DFT (r2SCAN) gives Mg₂Ti₃O₂N₃ (I4/mmm) a magnetic moment of 0.00 μB per formula unit.

DFT (PBEsol) predicts that Na₂CuBr₄ (Cmmm) (remark: another spin order may be lower) has a magnetic moment of 1.00 μB per formula unit.

DFT (r2SCAN) gives UB (C2/m) a magnetic moment of 0.00 μB per formula unit.

DFT (r2SCAN) gives Ca3As2 (Pnma) a magnetic moment of 0.00 μB per formula unit.

DFT (PBEsol) predicts that SmCo₂Al₃ (P6/mmm) (remark: doubtful: the run may have ended in a false, metastable or unconverged electronic or spin state; another spin order may be lower) has a magnetic moment of 6.06 μB per formula unit.

r2SCAN+rVV10 predicts that CsAlI₄ (I4₁/a) has a magnetic moment of 0.00 μB per formula unit.

DFT (r2SCAN) predicts that Mg₂BiN (P6₃/mmc) has a magnetic moment of 0.00 μB per formula unit.

hybrid DFT (HSE06) gives SrMnFe₃O₇ (C2) a magnetic moment of 0.00 μB per formula unit.

DFT (r2SCAN) predicts that Ba₄RhIn (C2/c) has a magnetic moment of 0.11 μB per formula unit.

DFT (r2SCAN) predicts that Mn₂CrMo₂O₁₂ (Pbcn) has a magnetic moment of 0.00 μB per formula unit.

HSEsol gives D8₈ Mn₅Si₃ a magnetic moment of 15.5 μB per formula unit.

DFT (r2SCAN) gives WFe₇Al₁₈Si₄ (R3) a magnetic moment of 0.00 μB per formula unit.

DFT (r2SCAN) gives MnGa₂Se₄ (I4̄) a magnetic moment of 0.00 μB per formula unit.

DFT (r2SCAN) predicts that Zr₂Ni₃As₂Te (I4̄m2) has a magnetic moment of 0.00 μB per formula unit.

r2SCAN+U predicts that Sr₃CaCu₄O₈ (Pmmm) has a magnetic moment of 0.00 μB per formula unit.

DFT (r2SCAN) predicts that Ba₄AgPbP (I2₁2₁2₁) has a magnetic moment of 0.00 μB per formula unit.